Formula & Space group & Functional & Remark & Result \\
\hline
Cd1 Sr1 & Pm$\bar{3}$m & r2SCAN & - & unit cell volume 66.00 Å³; number of atoms in the cell 2 \\
Al5 B3 Zr4 & P$\bar{6}$m2 & HSE06 & - & cell volume V 180.9 Å³; number of atoms in the cell 12 \\
Ge2 Hf1 O8 Zr1 & I$\bar{4}$ & optB88-vdW & - & cell volume 257.0 Å³; number of formula units Z 2 \\
TiNb$_2$O$_7$ (titanium niobate) & P$\bar{1}$ & r2SCAN & - & cell volume 801.0 Å³; number of atoms in the cell 60 \\
27R-SiC & R3m & PBEsol & - & volume of the conventional unit cell (hexagonal axes, 54 atoms) 558.1 Å³ \\
Cu3 Fe1 S4 & P$\bar{4}$3m & r2SCAN & - & cell volume (Z = 1) 151.2 Å³ \\
La1 Mo2 N1 Si2 & I4/mmm & HISS & - & volume of the unit cell 199.0 Å³; number of formula units Z 2; volume per atom 16.58 Å³ \\
Cd1 K1 Mg3 P3 & Pmm2 & PBEsol & - & unit cell volume 187.2 Å³; number of atoms in the cell 8 \\
Li1 Si1 Zn1 & P$\bar{6}$m2 & r2SCAN & - & unit cell volume (9 atoms) 136.9 Å³ \\
Ag3 Cd1 & Pm$\bar{3}$m & HSE03 & - & cell volume (Z = 1) 73.84 Å³; volume per atom 18.46 Å³ \\
As1 Mg2 N3 & Cmce & PBEsol & - & conventional cell volume 545.4 Å³; number of formula units Z 8; volume per atom 11.36 Å³ \\
As2 Ba1 Cu2 O2 Sr3 & Pm & r2SCAN & - & volume of the unit cell 220.5 Å³; number of formula units Z 1 \\
Ag1 Au1 & Pmma & PBEsol & - & volume of the conventional unit cell 67.27 Å³; number of atoms in the cell 4; volume per atom 16.82 Å³ \\
BaMn$_2$As$_2$ (barium manganese arsenide) & I4/mmm & r2SCAN+D3 & - & volume of the unit cell (10 atoms) 228.8 Å³ \\
ordered Zr$_{0.5}$Ti$_{0.5}$O$_2$ & I$\bar{4}$m2 & PET-OMat-S+D3(BJ) (machine-learned potential) & - & unit cell volume 155.2 Å³; number of atoms in the cell 12 \\
SiO$_2$ (silicon(IV) oxide) & P1 & PET-MAD-S 1.6 (machine-learned potential) & - & unit cell volume (Z = 4) 204.6 Å³ \\
ZrTiFe2Ir2Al2 & P-4m2 & PET-OMat-S (machine-learned potential) & - & unit cell volume 113.3 Å³; number of formula units Z 1 \\
Bi1 Ca2 P2 Sb1 Sr2 Zn2 & Cm & r2SCAN & - & volume of the unit cell 538.4 Å³; number of formula units Z 2 \\
Al1 O6 Ru1 Sr2 & Fm$\bar{3}$m & HSE06 & not the ground state & cell volume (Z = 4) 452.6 Å³ \\
Ca2 F7 K3 & I4/mmm & PET-MAD-S 1.6 (machine-learned potential) & - & volume of the unit cell 427.0 Å³; number of atoms in the cell 24; volume per atom 17.79 Å³ \\
In2 Zn1 & Fm$\bar{3}$m & WC & - & cell volume (12 atoms) 275.9 Å³ \\
Ag4 Al7 & C2/m & PBEsol & - & volume of the unit cell 356.6 Å³; number of formula units Z 2 \\
Mg2 Na3 S6 Sb1 & C2/m & r2SCAN & - & unit cell volume 482.4 Å³; number of atoms in the cell 24 \\
In2 N7 Sc5 & I$\bar{4}$m2 & PBEsol & - & volume of the unit cell 408.2 Å³; number of atoms in the cell 28 \\
Cu2 O5 Sc2 Se2 Sr3 & I4/mmm & MACE-MPA-0 (machine-learned potential) & - & unit cell volume 456.3 Å³; number of formula units Z 2 \\
Co2 Nb1 Ru1 & P4/mmm & WC & - & volume of the unit cell 50.34 Å³; number of atoms in the cell 4; volume per atom 12.59 Å³ \\
Al3 In2 N8 Y3 & Pm & PBE & - & conventional cell volume (16 atoms) 230.0 Å³; volume per atom 14.37 Å³ \\
As1 Ga2 In2 P3 & Amm2 & PBEsol & - & conventional cell volume (16 atoms) 372.5 Å³ \\
As2 Be1 & I4$_1$22 & r2SCAN+rVV10 & - & unit cell volume 214.8 Å³; number of atoms in the cell 12 \\
Nb2 S5 & I4/mmm & WC & - & unit cell volume 476.6 Å³; number of atoms in the cell 14; volume per atom 34.04 Å³ \\
Hf1 Mn1 Mo2 & F$\bar{4}$3m & vdW-DF3-opt1 & - & conventional cell volume 242.7 Å³; number of atoms in the cell 16 \\
spinel mercury thioindate & - & revPBE+D3 & - & unit-cell volume (Z = 8) 1288 Å³ \\